When Ge2HfTiO8 (Immm) is calculated with GGA-PBEsol, the unit cell volume (24 atoms) is 250.5 Å³ and the volume per atom is 10.44 Å³.

We ran r2SCAN+U on TiTa2O6 (P42/mnm) and found that its conventional cell volume (18 atoms) is 211.9 Å³.

We ran r²SCAN on LiPb2B5O10 (P21/m) and found that its unit cell volume is 407.9 Å³ and its number of formula units Z is 2.

We ran GGA-PBEsol on Hg6(B3O6)(AsO4) (R3) and found that its unit cell volume (hexagonal axes) is 1028 Å³ and its number of atoms in the cell is 60.

When Pt4GeSi3 (Pm) is calculated with GGA-PBEsol, the conventional cell volume (8 atoms) is 121.8 Å³.

When CuCrTeO6 (P42nm) is calculated with r²SCAN, the unit cell volume (18 atoms) is 185.4 Å³.

We ran r²SCAN on SrAuZnAs2 (I-4m2) and found that its unit cell volume is 218.3 Å³ and its number of formula units Z is 2.

We ran r²SCAN on Hg2Zn3SeTe4 (Cm) and found that its volume of the conventional unit cell is 601.1 Å³ and its number of atoms in the cell is 20.

We ran r2SCAN+rVV10 on IrBi2 (Pnnm) and found that its cell volume is 150.1 Å³ and its number of atoms in the cell is 6.

We ran SevenNet-l3i5+D3(BJ) (machine-learned potential) on Mg4Se3Te (Cm) and found that its unit-cell volume is 439.4 Å³ and its number of formula units Z is 2.

We ran r²SCAN on MgLaNi2P2 (P-3m1) and found that its volume of the unit cell is 96.05 Å³ and its number of formula units Z is 1.

We ran r2SCAN-L on TaWN (P31m) and found that its cell volume V is 116.6 Å³ and its number of formula units Z is 3.

We ran HSE03 on AlB2-type scandium diboride (P6/mmm) and found that its unit cell volume (Z = 1) is 29.94 Å³.

We ran r²SCAN on Pb3(AsO4)2 (lead(II) arsenate) (C2) and found that its unit-cell volume (26 atoms) is 400.9 Å³ and its volume per atom is 15.42 Å³.

When Nb2Co3Ag2 (R3m) is calculated with MACE-MPA-0 (machine-learned potential), the cell volume V (hexagonal axes, Z = 3) is 320.8 Å³.

We ran GGA-PBEsol on HfZrN (P3m1) and found that its cell volume V (Z = 1) is 46.77 Å³.

We ran GGA-PBEsol on CoCu3 (Cmmm) and found that its unit cell volume (Z = 2) is 88.58 Å³.

We ran GGA-PBEsol on Al2Ga2SnAs2Se (C2) and found that its cell volume (Z = 2) is 394.9 Å³.

When Zr4RuPt3Ge4 (Pm) is calculated with r²SCAN, the cell volume V (Z = 1) is 204.3 Å³ and the volume per atom is 17.02 Å³.

When Hf2V3Ni (R-3m) is calculated with PET-OMat-S (machine-learned potential), the conventional cell volume (hexagonal axes) is 283.4 Å³, the number of atoms in the cell is 18 and the volume per atom is 15.74 Å³.

When Ga4NP2As (Cm) is calculated with GFN1-xTB (tight binding), the cell volume V is 323.9 Å³, the number of atoms in the cell is 16 and the volume per atom is 20.25 Å³.

We ran GGA-PBEsol on ScInO2Se (P2/m) and found that its cell volume V (5 atoms) is 83.01 Å³ and its volume per atom is 16.60 Å³.

When Sc2AuIn (Fm-3m) is calculated with r²SCAN, the unit cell volume is 334.6 Å³ and the number of atoms in the cell is 16.

We ran SevenNet-l3i5 (machine-learned potential) on SrAl2HfO6 (R32) and found that its unit cell volume (hexagonal axes, Z = 3) is 310.6 Å³.

We ran r2SCAN+U on VF3 (vanadium(III) fluoride) (R-3c) and found that its unit cell volume (hexagonal axes, 24 atoms) is 301.7 Å³.

We ran r²SCAN on rock-salt calcium telluride and found that its volume of the unit cell (Z = 4) is 260.9 Å³.

We ran r2SCANh on CuCrO4 (copper(II) chromate) (Cmcm) and found that its volume of the unit cell (24 atoms) is 279.6 Å³.

We ran PET-OMAD-S+D3(BJ) (machine-learned potential) on Ag2In2TeSe3 (C2) and found that its unit cell volume (16 atoms) is 442.3 Å³.

We ran GGA-PBE on CdIn4As4O (R3m) and found that its cell volume (hexagonal axes) is 815.4 Å³ and its number of atoms in the cell is 30.

When Ca2MgPt4Al3 (P-4m2) is calculated with GGA-PBEsol, the unit cell volume (10 atoms) is 186.1 Å³.

We ran r²SCAN on CaAgAl (P-62m) and found that its unit cell volume is 199.1 Å³, its number of formula units Z is 3 and its volume per atom is 22.12 Å³.

We ran r2SCAN+rVV10 on Sr3Al2O6 (Pa-3) and found that its unit cell volume is 3936 Å³ and its number of atoms in the cell is 264.